Crystal, Symmetry, Case, experimental value, Theory, Result
orthorhombic Ca5In2As6, Pbam, -, -, r²SCAN+rVV10, lattice thermal conductivity in its best direction at 300 K by the Boltzmann equation in r2SCAN 3.11 W/(m K)
orthorhombic BaTaNbSe4, Pbcm, temperature: 300, -, r2SCAN, lattice thermal conductivity in its best direction at 300 K by the Boltzmann equation in r2SCAN 4.80 W/(m K); mean lattice thermal conductivity with one isotope of each element at 300 K by the Boltzmann equation in r2SCAN 3.73 W/(m K); share of the heat-carrying phonons' scattering that is by four-phonon collisions at 300 K by the Boltzmann equation in r2SCAN 3.8 %; free path beyond which half of the heat is carried at 300 K by the Boltzmann equation in r2SCAN 61.4 nm; lattice thermal conductivity along a at 300 K by the Boltzmann equation in r2SCAN 4.80 W/(m K); lattice thermal conductivity along b at 300 K by the Boltzmann equation in r2SCAN 1.90 W/(m K)
triclinic Cd2ZnBe7Te10, P1, -, -, r²SCAN+rVV10, lattice thermal conductivity in its best direction at 300 K by the Boltzmann equation in r2SCAN 8.71 W/(m K)
tetragonal HgBeSe2, I-42d, temperature: 300, -, r2SCAN, lattice thermal conductivity in its best direction at 300 K by the Boltzmann equation in r2SCAN 1.54 W/(m K); mean lattice thermal conductivity with one isotope of each element at 300 K by the Boltzmann equation in r2SCAN 1.51 W/(m K); share of the heat-carrying phonons' scattering that is by four-phonon collisions at 300 K by the Boltzmann equation in r2SCAN 25.3 %; free path beyond which half of the heat is carried at 300 K by the Boltzmann equation in r2SCAN 61.6 nm; lattice thermal conductivity along a at 300 K by the Boltzmann equation in r2SCAN 1.54 W/(m K); lattice thermal conductivity along b at 300 K by the Boltzmann equation in r2SCAN 1.54 W/(m K)
scheelite-type LuVO4, I41/a, -, -, r2SCAN, lattice thermal conductivity in its best direction at 300 K by the Boltzmann equation in r2SCAN 6.73 W/(m K); rise in the lattice thermal conductivity in r2SCAN at 300 K with one isotope of each element 0.05 %
orthorhombic Sr2BeO3, Cmce, -, -, r2SCAN, lattice thermal conductivity in its best direction at 300 K by the Boltzmann equation in r2SCAN 4.14 W/(m K)
triclinic Re4PS8Br2, P-1, temperature: 300, -, r²SCAN+rVV10, lattice thermal conductivity in its best direction at 300 K by the Boltzmann equation in r2SCAN 7.98 W/(m K); mean lattice thermal conductivity with one isotope of each element at 300 K by the Boltzmann equation in r2SCAN 4.93 W/(m K); share of the heat-carrying phonons' scattering that is by four-phonon collisions at 300 K by the Boltzmann equation in r2SCAN 12.0 %; free path beyond which half of the heat is carried at 300 K by the Boltzmann equation in r2SCAN 26.3 nm
PbSnGeTe3, Cm, temperature: 300, -, r2SCAN, lattice thermal conductivity in its best direction at 300 K by the Boltzmann equation in r2SCAN 0.96 W/(m K); mean lattice thermal conductivity with one isotope of each element at 300 K by the Boltzmann equation in r2SCAN 0.83 W/(m K); share of the heat-carrying phonons' scattering that is by four-phonon collisions at 300 K by the Boltzmann equation in r2SCAN 15.3 %; free path beyond which half of the heat is carried at 300 K by the Boltzmann equation in r2SCAN 6.4 nm; lattice thermal conductivity along a at 300 K by the Boltzmann equation in r2SCAN 0.83 W/(m K); lattice thermal conductivity along b at 300 K by the Boltzmann equation in r2SCAN 0.93 W/(m K)
BiTaO4, Pnna, -, -, r2SCAN, lattice thermal conductivity in its best direction at 300 K by the Boltzmann equation in r2SCAN 4.24 W/(m K)
trigonal ordered MoTe0.5Se1.5, P3m1, -, -, r²SCAN+rVV10, lattice thermal conductivity in its best direction at 300 K by the Boltzmann equation in r2SCAN 38.55 W/(m K)
cubic CdSe, Pm-3n, temperature: 300, "CdSe (hexagonal, point group 6mm, P63mc): thermal conductivity 6.2 W/(m K) (single crystal, in the basal plane, 293 K)", r2SCAN, lattice thermal conductivity in its best direction at 300 K by the Boltzmann equation in r2SCAN 1.71 W/(m K); mean lattice thermal conductivity with one isotope of each element at 300 K by the Boltzmann equation in r2SCAN 1.72 W/(m K); share of the heat-carrying phonons' scattering that is by four-phonon collisions in r2SCAN at 300 K 28 %; free path beyond which half of the heat is carried at 300 K by the Boltzmann equation in r2SCAN 20.3 nm; lattice thermal conductivity along a at 300 K by the Boltzmann equation in r2SCAN 1.71 W/(m K); lattice thermal conductivity along b at 300 K by the Boltzmann equation in r2SCAN 1.71 W/(m K)
monoclinic Tb4Ga2O9, P2_1/c, -, -, r2SCAN, lattice thermal conductivity in its best direction at 300 K by the Boltzmann equation in r2SCAN 2.70 W/(m K)